Ba2 O10 Te1 V2 in Pbca, No. 61 was studied in r2SCAN meta-GGA, where its electron DOS effective mass equals 9.9 m0, its conduction-band effective DOS at 300 K equals 7.8e+20 cm⁻³, its energy of the next conduction band above the lowest one equals 0.00 eV, its effective mass of a hole (m*h) equals 8.7 m0, its hole DOS mass mdh equals 12 m0 and its effective valence band density of states (300 K) equals 1.1e+21 cm⁻³.